Computed values

r2SCAN predicts that rhombohedral AuAg3Ca3 [R-3, rhombohedral] has an E_hull of 42 meV/atom, a cohesive energy of 3.02 eV atom⁻¹, a total DOS at the Fermi energy of 0.39 per eV per atom, a bare electronic specific heat coefficient γ of 6.44 mJ/(mol K²), a density of 6.26 g/cm³ and a spin-orbit-corrected formation energy per atom of -0.411 eV atom⁻¹.
r2SCAN predicts that rhombohedral Ga2CuPd4Ca [R-3m, rhombohedral] has an E_hull of 88 meV/atom, a cohesive energy of 4.08 eV atom⁻¹, a total DOS at the Fermi energy of 0.45 per eV per atom, a bare electronic specific heat coefficient γ of 8.48 mJ/(mol K²) and a density of 8.37 g/cm³.
r2SCAN gives TaNb12Sn3 [Pmmm] an E_hull of 0.0 meV/atom, a cohesive energy of 6.13 eV atom⁻¹, a total DOS at the Fermi energy of 1.02 per eV per atom, a bare electronic specific heat coefficient γ of 38.2 mJ/(mol K²), a density of 9.24 g/cm³ and a spin-orbit-corrected formation energy per atom of -0.201 eV atom⁻¹.
r2SCAN gives orthorhombic PtRh5 [Amm2, orthorhombic] an E_hull of 67 meV/atom, a cohesive energy of 5.43 eV atom⁻¹, a total DOS at the Fermi energy of 1.70 per eV per atom, a bare electronic specific heat coefficient γ of 24.00 mJ/(mol K²), a density of 13.99 g/cm³ and a spin-orbit-corrected formation energy per atom of 0.046 eV atom⁻¹.
r2SCAN gives ScAuSi [P21/m] an E_hull of 12 meV/atom, a cohesive energy of 4.83 eV atom⁻¹, a total DOS at the Fermi energy of 0.14 per eV per atom, a bare electronic specific heat coefficient γ of 1.02 mJ/(mol K²), a density of 8.62 g/cm³ and a spin-orbit-corrected formation energy per atom of -0.817 eV atom⁻¹.
r2SCAN gives tetragonal ZrHf2As2 [P4/mbm, tetragonal] an E_hull of 74 meV/atom, a cohesive energy of 5.84 eV atom⁻¹, a total DOS at the Fermi energy of 0.45 per eV per atom, a bare electronic specific heat coefficient γ of 5.35 mJ/(mol K²), a density of 10.48 g/cm³ and a spin-orbit-corrected formation energy per atom of -1.008 eV atom⁻¹.
r2SCAN gives tetragonal Sn4InPt3La2 [P-4m2, tetragonal] an E_hull of 61 meV/atom, a cohesive energy of 4.90 eV atom⁻¹, a total DOS at the Fermi energy of 0.34 per eV per atom, a bare electronic specific heat coefficient γ of 7.9 mJ/(mol K²), a density of 10.25 g/cm³ and a spin-orbit-corrected formation energy per atom of -0.848 eV atom⁻¹.
r2SCAN predicts that monoclinic NbPt3Ba2O12 [C2, monoclinic] has an E_hull of 103 meV/atom, a cohesive energy of 5.01 eV atom⁻¹, a total DOS at the Fermi energy of 0.19 per eV per atom, a bare electronic specific heat coefficient γ of 8.1 mJ/(mol K²), a density of 7.27 g/cm³ and a spin-orbit-corrected formation energy per atom of -1.606 eV atom⁻¹.
r²SCAN+rVV10 gives trigonal Eu2KBr6 [P-31m, trigonal] an E_hull of 0.0 meV/atom, a cohesive energy of 3.73 eV atom⁻¹, a total DOS at the Fermi energy of 1.00 per eV per atom, a bare electronic specific heat coefficient γ of 21.24 mJ/(mol K²) and a density of 4.10 g/cm³.
r2SCAN gives tetragonal Rh5NiFe4 [P4/mmm, tetragonal] an E_hull of 11 meV/atom, a cohesive energy of 5.23 eV atom⁻¹, a total DOS at the Fermi energy of 0.49 per eV per atom, a bare electronic specific heat coefficient γ of 11.6 mJ/(mol K²) and a density of 9.98 g/cm³.
r2SCAN predicts that tetragonal Sn4GaAu3Ba2 [P-4m2, tetragonal] has an E_hull of 0.0 meV/atom, a cohesive energy of 3.64 eV atom⁻¹, a total DOS at the Fermi energy of 0.40 per eV per atom, a bare electronic specific heat coefficient γ of 9.3 mJ/(mol K²), a density of 8.88 g/cm³ and a spin-orbit-corrected formation energy per atom of -0.622 eV atom⁻¹.
r2SCAN predicts that monoclinic OsAmSr2O6 [P2_1/c, monoclinic] has an E_hull of 4 meV/atom, a cohesive energy of 5.66 eV atom⁻¹, a total DOS at the Fermi energy of 0.03 per eV per atom, a bare electronic specific heat coefficient γ of 0.7 mJ/(mol K²), a density of 8.24 g/cm³ and a spin-orbit-corrected formation energy per atom of -2.586 eV atom⁻¹.
r2SCAN predicts that cubic InCo4Sc [F-43m, cubic] has an E_hull of 7 meV/atom, a cohesive energy of 4.40 eV atom⁻¹, a total DOS at the Fermi energy of 1.07 per eV per atom, a bare electronic specific heat coefficient γ of 15.12 mJ/(mol K²) and a density of 7.90 g/cm³.
r2SCAN predicts that Mn4GaC2P [P-6m2] has an E_hull of 111 meV/atom, a cohesive energy of 4.48 eV atom⁻¹, a total DOS at the Fermi energy of 0.16 per eV per atom, a bare electronic specific heat coefficient γ of 2.96 mJ/(mol K²) and a density of 6.50 g/cm³.
r2SCAN gives tetragonal Al2Au2Ca [I4/mmm, tetragonal] an E_hull of 0.0 meV/atom, a cohesive energy of 3.91 eV atom⁻¹, a total DOS at the Fermi energy of 0.46 per eV per atom, a bare electronic specific heat coefficient γ of 5.45 mJ/(mol K²), a density of 8.00 g/cm³ and a spin-orbit-corrected formation energy per atom of -0.721 eV atom⁻¹.
r2SCAN predicts that Ti6C5 [C2/m] has an E_hull of 0.0 meV/atom, a cohesive energy of 7.00 eV atom⁻¹, a total DOS at the Fermi energy of 0.27 per eV per atom, a bare electronic specific heat coefficient γ of 6.9 mJ/(mol K²) and a density of 4.72 g/cm³.